First-principles data

Crystal	Space group	Case	Functional	Remark	Result	experiment
LiNi2TeO6	No. 146	-	r2SCAN+U	-	E_above_hull 31 meV per atom; crystal density 5.64 g cm⁻³; formation enthalpy with spin-orbit coupling -1.343 eV per atom	-
cubic perovskite rubidium magnesium trifluoride	No. 221	holes in the valence band	HSE06 with spin–orbit coupling	-	thermopower at room temperature for a doping level of 1e+18 cm⁻³ 809 μV/K; thermopower at room temperature for a doping level of 1e+19 cm⁻³ 611 μV/K; thermopower at room temperature for a doping level of 1e+20 cm⁻³ 413 μV/K; thermopower at room temperature for a doping level of 1e+21 cm⁻³ 219 μV/K	-
molybdenum(II) iodide (MoI2)	No. 64	-	HSE06 hybrid DFT	it relaxed far from the starting structure	calculated E_g 2.65 eV	-
HfZrTa6Ge4	No. 38	-	PET-OMat-S (machine-learned potential)	-	polycrystalline shear modulus in the Voigt-Reuss-Hill approximation 42.62 GPa; Hill-averaged Young's modulus 117.8 GPa; Poisson's ratio (Voigt–Reuss–Hill average) 0.382; polycrystalline longitudinal sound velocity 4.195 km/s; shear sound speed (polycrystalline) 1.832 km/s; elastic-constant Debye temperature T_D 235.3 K	-
BaSrAg2Te2F2	No. 99	point defect V(Ba), at the chemical potential limit most favorable to the defect	r2SCAN with HSE06 band edges	further charges may be stable	defect formation energy at mid-gap -0.15 eV	-
Ba8Hf3Sb4O24	No. 139	-	HSE06 hybrid DFT	-	calculated E_g 5.21 eV	-
Sr2Pt5Au5	No. 47	-	r2SCAN meta-GGA	-	Pt–Pt nearest-neighbor distance 2.74 Å; shortest Pt–Au distance 2.75 Å; shortest Sr–Au distance 3.13 Å	-
TiAl(101) coating on Al-terminated V2AlC(0001)	-	-	r2SCAN+rVV10	-	ideal work of separation (W_sep) 3.11 J m⁻²; W_ad (capped at 2γ_metal) 3.11 J m⁻²; θ_c 58.6 °; interfacial spacing d 2.35 Å	-
non-crystalline HfO2-La2O3-Al2O3-SiO2 (21.5 mol% La2O3, 17.4 mol% Al2O3 and 9.7 mol% SiO2, balance HfO2)	-	-	r2SCAN+rVV10	a learned potential made the glass; this method failed its lab check; its conductivities tend to be low	thermal conductivity (Allen-Feldman, 300 K) 0.739 W/m-K; thermal diffusivity at room temperature 0.325 mm²/s	-
SiAs5	P2/m	-	r2SCAN+rVV10	-	crystal density 4.55 g cm⁻³; formation energy ΔE_cp relative to the most competing phases 41 meV per atom; cohesive energy E_c 3.36 eV per atom	-
non-crystalline Sr0.49Si0.35La0.1Y0.06OxNy (N/(N+O) = 0.28)	-	-	a learned potential	-	density (d) 4.253 g cm⁻³; number density n 63.203 atoms/nm³; average coordination number of the cations 5.627	-
Ba2RhGa2	No. 12	-	r2SCAN meta-GGA	-	CIE L* 77; color coordinate a* 2; b* value 2; C*_ab 3	-
In3Ga5As8	No. 160	R3m chemical order, 12% hetero-pairs	mBEEF	doubtful: it includes the strain energy of another functional's geometry	relative energy taking the R3m atomic ordering with 38% unlike-species pairs as zero -0.559 meV per atom	-
SbH3SO4F6	No. 2	-	r2SCAN+rVV10	-	second-order elastic constant C45 2.0 GPa; second-order elastic constant C46 -1.7 GPa; second-order elastic constant C56 -2.4 GPa	-
NbGe	P213	-	r2SCAN meta-GGA	-	reflectance at 450 nm 46 %; reflectance at 550 nm 48 %; reflectance at 633 nm 53 %; reflectance at 650 nm 53 %	-
MgCdTe2	No. 122	T/K = 300	r2SCAN+rVV10	-	phonon thermal conductivity along the a axis 4.5 W/m-K; lattice thermal conductivity along the b axis 4.5 W/m-K; κ_ph ∥ c 4.5 W/m-K	-
diindium trioxide (In2O3)	No. 62	-	DSH+SOC	-	calculated E_g 2.32 eV	In2O3 (cubic bixbyite, Ia-3): band gap 2.9 eV (indirect)
LiCu2VS4	No. 111	temperature: 300, mass of: V, mass: 180.9	Boltzmann equation in r2SCAN, with V's mass set to 180.9	-	relative coherence contribution to the lattice thermal conductivity at room temperature (BTE, r2SCAN, one element's mass changed) 0.87 %; four-phonon scattering fraction for heat-carrying modes at room temperature from the Boltzmann transport equation with r2SCAN and an altered atomic mass for one element 17.2 %; phonon mean free path at 50% cumulative lattice thermal conductivity at room temperature (BTE, r2SCAN, one element's mass changed) 122.8 nm; BTE-calculated LTC along the a axis at room temperature using r2SCAN with one element assigned a different mass 11.86 W/m-K; b-axis lattice thermal conductivity at room temperature (BTE, r2SCAN) with the atomic mass of one element changed 11.86 W/m-K; c-axis lattice thermal conductivity at room temperature from the Boltzmann transport equation in r2SCAN with the atomic mass of one element altered 4.09 W/m-K	-
InBAsSb	No. 123	-	r2SCAN meta-GGA	-	elastic-constant Debye temperature T_D 279.5 K	-
C8H24AsGaSi2	No. 2	-	r2SCAN+rVV10	-	E_above_hull 69 meV per atom; cohesive energy E_c 3.91 eV per atom; crystal density 1.50 g cm⁻³	-
Hf3ZrAg2	No. 99	-	r2SCAN meta-GGA	-	formation energy from the elements -0.10 eV per atom	-
AuZn3	No. 221	-	RPA@PBEsol	doubtful: it includes the strain energy of another functional's geometry	formation energy from the elements -0.16 eV per atom	AuZn3 (Pm-3n): formation enthalpy -93.8 kJ/mol (298 K)
Y4InSnC2	No. 187	-	r2SCAN meta-GGA	-	orbital-resolved DOS at E_F for Y 4d (eV⁻¹ per Y atom) 0.25; orbital-resolved DOS at E_F for In 5s (eV⁻¹ per In atom) 0.067; orbital-resolved DOS at E_F for In 5p (eV⁻¹ per In atom) 0.75; orbital-resolved DOS at E_F for Sn 5s (eV⁻¹ per Sn atom) 0.030; orbital-resolved DOS at E_F for Sn 5p (eV⁻¹ per Sn atom) 0.33; orbital-resolved DOS at E_F for C 2p (eV⁻¹ per C atom) 0.040	-
TiMo3	Immm	(112) surface	r2SCAN meta-GGA	-	vacuum work function 4.56 eV	-
AuH4WNS4	I-4	-	MACE-MPA-0+D3(BJ) (machine-learned potential)	-	min. optical phonon freq. at Γ (imag. as negative) -160.5 1/cm	-
YbAuSb	No. 186	-	r2SCAN meta-GGA	-	rate of change of the top mode's frequency with pressure 4.0 cm-1/GPa; −d ln ω_max/d ln V 1.80; lowest mode Grüneisen constant from 50 cm-1 upwards 1.7; modulus of volume elasticity 63 GPa	-
SrUF6	No. 225	-	r2SCAN+U	-	main component V_zz of the EFG tensor at Sr -0.45 ×10²¹ V/m²; asymmetry parameter of the electric field gradient at Sr 0.00; Sr quadrupolar coupling constant C_Q (absolute value) 3.33 MHz; highest NQR transition frequency for Sr 0.556 MHz; main component V_zz of the EFG tensor at F 3.21 ×10²¹ V/m²; asymmetry parameter of the electric field gradient at F 0.13	-
K2CdBr4	No. 4	-	r2SCAN+rVV10	-	m*_h,b 0.54 m_0; hole effective mass along a 18 m_0; out-of-plane hole effective mass (⊥ ab) 38 m_0	-
MgNi4Sb	No. 216	-	HSE06 hybrid DFT	-	mean density of states in a window of roughly ±0.4 eV centred on E_F 0.512 states/eV per atom	-
TlCoUS3	Cmcm	at 300 K	r2SCAN meta-GGA	-	size of cubic forces relative to harmonic forces in per cent for classical thermal motion 22; percent 4-phonon contribution to τ⁻¹ of heat-carrying phonons 26; off-diagonal contribution to lattice thermal conductivity in percent 8	-
Sr2RhIr	Amm2	-	r2SCAN meta-GGA	-	mean Bader atomic volume of strontium 21.5 Å^3; mean Bader atomic volume of rhodium 32.2 Å^3; mean Bader atomic volume of iridium 35.7 Å^3	-
Ta3Nb4	No. 139	-	r2SCAN meta-GGA	-	second-order elastic constant C11 264 GPa; second-order elastic constant C12 149 GPa; second-order elastic constant C13 149 GPa; second-order elastic constant C33 263 GPa; second-order elastic constant C44 36.8 GPa; second-order elastic constant C66 40.1 GPa	-